Heusler Pd2HfIn | HSE06 | formation energy -0.84 eV atom⁻¹
Ag2Al2Se2TeS (P1) | mBEEF | mean atomic volume 25.4 Å^3/atom